First-principles data

Sr₄In₂Cu₆Sn₃Ge₅ (Fmm2) was studied in PET-MAD-S 1.6 (machine-learned potential), where its E_form equals -0.38 eV atom⁻¹.
MgNiIn intermetallic (Fddd) was studied in r2SCAN, where its free-carrier plasma energy without interband screening equals 4.11 eV, its lowest principal unscreened plasma frequency equals 3.21 eV, its lowest-energy plasmon equals 12.62 eV, its plasmonic quality factor −ε1/ε2 at 633 nm equals 0.17, its solar-weighted absorptance of an optically thick sample equals 37 % and its visible light transmittance of a 10 nm film equals 26 %.